Computed values

Crystal  Space group  System  Theory  Result
Tl2HgGeTe4  I-42m  -  r2SCAN+rVV10  6s-projected electron count per Tl site in the occupied bands 1.9; mean energy of the filled thallium 6s states measured from the valence band edge -5.00 eV; 6p-projected electron count per Tl site in the occupied bands 1.2; 5d-projected electron count per Hg site in the occupied bands 10; mean energy of the filled mercury 5d states measured from the valence band edge -7.00 eV; 4s-projected electron count per Ge site in the occupied bands 1.4
La2PdZn3Ga4  P-4m2  -  DFT-r2SCAN  real permittivity ε′ at 633 nm -6.1; imaginary part of the dielectric function at 633 nm 23
HgCd2O3  R-3m  -  DFT-r2SCAN  static relative permittivity 12
Ba6Y2PtRu3O18  P3m1  -  DFT-r2SCAN  net magnetic moment μ 0.0 Bohr magnetons per atom
C8H6ClNO  P2_1/c  -  DFT-HSE06  calculated band gap 4.2 eV
Ti4BC  Imma  at 8 GPa  DFT-r2SCAN  volume 13 Å3/atom
UAsTe  P4/nmm  +1.5% (001) biaxial strain  DFT-PBEsol  min. optical phonon freq. at Γ (imag. as negative) 51.68 cm^-1
CaMg6ZnO8  P4/mmm  -  DFT-r2SCAN  average on-site force constant of Ca 295 N/m; average on-site force constant of Mg 162 N/m; average on-site force constant of Zn 124 N/m; average on-site force constant of O 176 N/m